{"compound": "Ti6P2N", "space_group": "C2/m, monoclinic", "method": "r²SCAN", "imaginary part of the interband dielectric function at 0.5 eV": 66, "imaginary part of the interband dielectric function at 0.75 eV": 36, "imaginary part of the interband dielectric function at 1 eV": 29, "imaginary part of the interband dielectric function at 1.25 eV": 24, "imaginary part of the interband dielectric function at 1.5 eV": 25, "imaginary part of the interband dielectric function at 2 eV": 23}
{"compound": "a-ZrO2 with a Co3Ta overlayer", "method": "r²SCAN with HSE06 band edges", "remark": "a learned potential made the glass; doubtful", "p-type barrier height [eV]": 3.803}
{"compound": "Ba2OI2", "space_group": "Ibam", "method": "r²SCAN+rVV10", "average frequency weighted by the Ba partial VDOS [cm⁻¹]": 90, "average frequency weighted by the O partial VDOS [cm⁻¹]": 305, "average frequency weighted by the I partial VDOS [cm⁻¹]": 65}
{"compound": "Sr3CoNbN4", "space_group": "P-1, triclinic", "method": "r²SCAN", "calculated energy band gap [eV]": 0.49}